{"compound": "triclinic C8H12I2N4Se2", "space_group": "P-1, #2", "method": "r²SCAN+rVV10", "electron density of states mass [m_e]": 7.9, "effective density of conduction states at 300 K [per cm³]": 5.6e+20, "distance to the next conduction band [eV]": 0.01, "hole mass [m_e]": 5.4, "hole density of states mass [m_e]": 4.7, "effective density of valence states at 300 K [per cm³]": 2.5e+20}
{"compound": "rhombohedral Ba2AgAs (barium silver arsenide)", "space_group": "R-3m, #166", "method": "r²SCAN+rVV10", "electron density of states mass [m_e]": 0.81, "effective density of conduction states at 300 K [per cm³]": 1.8e+19, "distance to the next conduction band [eV]": 0.86, "hole mass [m_e]": 2.5, "hole density of states mass [m_e]": 7.5, "effective density of valence states at 300 K [per cm³]": 5.2e+20}